Compound, Space group, System, Theory, Remark, Result
baddeleyite-type HfO2, -, Ti_Hf-Sr_Hf pair, DFT (r2SCAN), the host may rearrange around Sr_Hf–Ti_Hf(+1); a lower state of Sr_Hf–Ti_Hf(+1) may be missing; the host may rearrange around Sr_Hf–Ti_Hf(0), (1+/0) level relative to the valence band maximum -0.08 eV
monoclinic ZrO2, -, Nb_Zr-Ga_Zr pair, DFT (r2SCAN), -, acceptor ionization energy (0/1-) 3.50 eV; (1-/2-) level relative to the valence band maximum 3.89 eV
BaAl(BO3)F2, P-62c, Al vacancy, hybrid DFT (HSE06), further charges may be stable, (2+/1+) level relative to the valence band maximum 0.77 eV; (2+/1+) level's depth below the conduction band minimum 7.54 eV; (1+/0) level relative to the valence band maximum 1.06 eV; donor ionization energy (1+/0) 7.24 eV; (0/2-) level relative to the valence band maximum 2.38 eV; (0/2-) level's depth below the conduction band minimum 5.92 eV
alpha-quartz SiO2, -, Na_i defect, DFT (r2SCAN), the host may rearrange around Na_i(-1), (1+/1-) level relative to the valence band maximum 5.89 eV
quartz-type AlAsO4, -, O_i defect, hybrid DFT (HSE06), -, (1+/0) level relative to the valence band maximum 1.65 eV; donor ionization energy (1+/0) 4.64 eV; acceptor ionization energy (0/1-) 3.70 eV; (0/1-) level's depth below the conduction band minimum 2.58 eV; (1-/2-) level relative to the valence band maximum 4.15 eV; (1-/2-) level's depth below the conduction band minimum 2.13 eV
Cu2ZnSnS4, Pmn21, Sn on Zn's site, r²SCAN with HSE06 band edges, further charges may be stable, (2+/1+) level relative to the valence band maximum 0.48 eV; (2+/1+) level's depth below the conduction band minimum 0.74 eV; (1+/0) level relative to the valence band maximum 0.69 eV; donor ionization energy (1+/0) 0.53 eV
BaZnO2, P3_121, Ba_Zn defect, hybrid DFT (HSE06), -, (2+/1+) level relative to the valence band maximum 0.13 eV; (2+/1+) level's depth below the conduction band minimum 3.81 eV; (1+/0) level relative to the valence band maximum 0.59 eV; donor ionization energy (1+/0) 3.35 eV
hexagonal BN, -, V_N-B_N pair, PBE0, B_N–v_N(-1) has rearranged away from the named sites; B_N–v_N(-2) has rearranged away from the named sites, (1-/2-) level relative to the valence band maximum 5.51 eV
rutile TiO2, P4_2/mnm, Fe_Ti defect, r²SCAN with HSE06 band edges, further charges may be stable, (1-/2-) level relative to the valence band maximum 2.55 eV; (1-/2-) level's depth below the conduction band minimum 0.83 eV
α-Al2O3, R-3c, V_Al-Zn_Al pair, PBE0, Zn_Al–v_Al(+1) can rearrange into a lower defect; Zn_Al–v_Al(0) can rearrange into a lower defect; Zn_Al–v_Al can rearrange into a lower defect, (1+/0) level relative to the valence band maximum 1.20 eV
CuGaTeSe, Cc, Si_Ga defect, r²SCAN+rVV10 with HSE06 band edges, further charges may be stable, (1+/1-) level relative to the valence band maximum 1.20 eV; (1+/1-) level's depth below the conduction band minimum 0.16 eV
amorphous AlMgO (atomic ratio Al:Mg:O = 28.6:14.3:57.1), -, "Ti_Mg defect, arithmetic mean over sites", hybrid DFT (HSE06), this method failed its lab check; a learned potential made the glass, (2+/1+) level relative to the valence band maximum 2.62 eV; (2+/1+) level's depth below the conduction band minimum 2.56 eV; (1+/0) level relative to the valence band maximum 4.35 eV; donor ionization energy (1+/0) 0.82 eV
MgO, -, Ti_Mg-Na_Mg pair, PBE0, -, (1+/0) level relative to the valence band maximum 3.89 eV; acceptor ionization energy (0/1-) 5.76 eV
InSbO4, P2_1/c, O_i defect, r²SCAN with HSE06 band edges, further charges may be stable, (1+/0) level relative to the valence band maximum 0.96 eV; donor ionization energy (1+/0) 1.78 eV
H-LaBO3, P2_1/m, "V_O defect, Wyck. 2e, frac. coords [0.83, 0.25, 0.88]", hybrid DFT (HSE06), -, (2+/0) level relative to the valence band maximum 3.76 eV; (2+/0) level's depth below the conduction band minimum 2.49 eV; acceptor ionization energy (0/1-) 5.39 eV; (0/1-) level's depth below the conduction band minimum 0.86 eV; (1-/2-) level relative to the valence band maximum 5.66 eV; (1-/2-) level's depth below the conduction band minimum 0.59 eV
zircon-type HfSiO4, -, H_i-V_Hf pair, PBE0, -, (1-/3-) level relative to the valence band maximum 2.28 eV
Ba3Hf2O7, I4/mmm, V_Hf defect, r²SCAN with HSE06 band edges, -, (3-/4-) level relative to the valence band maximum 2.01 eV; (3-/4-) level's depth below the conduction band minimum 3.18 eV
alpha-KHF2, I4/mcm, F_i defect, r²SCAN with HSE06 band edges, -, (1+/0) level relative to the valence band maximum 1.21 eV; donor ionization energy (1+/0) 8.19 eV; acceptor ionization energy (0/1-) 3.46 eV; (0/1-) level's depth below the conduction band minimum 5.94 eV
HoCuS2, Pnma, "V_S defect, multiplicity 4, Wyckoff letter c, fractional position 0.3, 0.25, 0.26", r²SCAN with HSE06 band edges, further charges may be stable; 4f levels left out, (2+/0) level relative to the valence band maximum 1.26 eV; (2+/0) level's depth below the conduction band minimum 1.37 eV
SrBiO2Br, Cmcm, N_O defect, hybrid DFT (HSE06), -, (3+/2+) level relative to the valence band maximum 0.26 eV; (3+/2+) level's depth below the conduction band minimum 4.00 eV; acceptor ionization energy (0/1-) 1.49 eV; (0/1-) level's depth below the conduction band minimum 2.76 eV
Bi14O16(SeO4)5, C2, "Pb on Bi's site, site 4c at 0.24 0 0.82", hybrid DFT (HSE06), further charges may be stable, (3+/2+) level relative to the valence band maximum 0.36 eV; (3+/2+) level's depth below the conduction band minimum 3.50 eV; (2+/1-) level relative to the valence band maximum 1.06 eV; (2+/1-) level's depth below the conduction band minimum 2.80 eV
beta-Ga2O3, C2/m, Be on Ga's site next to Ca on Ga's site, hybrid DFT (HSE06), -, acceptor ionization energy (0/1-) 1.56 eV; (0/1-) level's depth below the conduction band minimum 2.62 eV; (1-/2-) level relative to the valence band maximum 1.84 eV; (1-/2-) level's depth below the conduction band minimum 2.35 eV
Cu2CdGeSe2S2, Fmm2, V_Cu defect, hybrid DFT (HSE06), -, acceptor ionization energy (0/1-) 0.05 eV; (0/1-) level's depth below the conduction band minimum 1.17 eV
MgSe2O5, Pbcn, O_i defect, hybrid DFT (HSE06), further charges may be stable, (0/2-) level relative to the valence band maximum 2.35 eV; (0/2-) level's depth below the conduction band minimum 2.05 eV
gamma-MnP4, -, "As_P defect, Wyckoff position 4a (0.2, 0.25, 0.44)", r²SCAN with HSE06 band edges, -, acceptor ionization energy (0/1-) 1.32 eV; (0/1-) level's depth below the conduction band minimum 0.40 eV
La5O2NS4, C2/m, "F_S defect, 4i Wyckoff site with reduced coordinates (0.34, 0, 0.76)", hybrid DFT (HSE06), further charges may be stable, (1+/0) level relative to the valence band maximum 2.23 eV; donor ionization energy (1+/0) 0.04 eV
orthorhombic SrHfO3, Pnma, Nb_Hf defect, DD-RSH-CAM, -, (1+/0) level relative to the valence band maximum 4.83 eV; donor ionization energy (1+/0) 2.38 eV; acceptor ionization energy (0/1-) 5.45 eV; (0/1-) level's depth below the conduction band minimum 1.75 eV; (1-/2-) level relative to the valence band maximum 6.19 eV; (1-/2-) level's depth below the conduction band minimum 1.02 eV
10H-ZnS, P63mc, interstitial H, r²SCAN with HSE06 band edges, -, (1+/1-) level relative to the valence band maximum 2.14 eV; (1+/1-) level's depth below the conduction band minimum 1.24 eV
Cu2TiTe3, C2/m, "Mg on Cu's site, site 4i at 0.05 0 0.15", r²SCAN with HSE06 band edges, -, (1+/0) level relative to the valence band maximum 0.28 eV; donor ionization energy (1+/0) 0.12 eV
CdZn4Se4S, Imm2, Sm on Cd's site, r²SCAN with HSE06 band edges, 4f levels left out, (1+/0) level relative to the valence band maximum 2.28 eV; donor ionization energy (1+/0) 0.02 eV
yavapaiite-type BaGe(PO4)2, -, "N_O defect, Wyckoff 8j, x = 0.02, y = 0.25, z = 0.32", hybrid DFT (HSE06), further charges may be stable, acceptor ionization energy (0/1-) 2.63 eV; (0/1-) level's depth below the conduction band minimum 3.91 eV
Y2Mo4O15, P2_1/c, Mo_Y defect, hybrid DFT (HSE06), -, acceptor ionization energy (0/1-) 4.43 eV; (0/1-) level's depth below the conduction band minimum 0.36 eV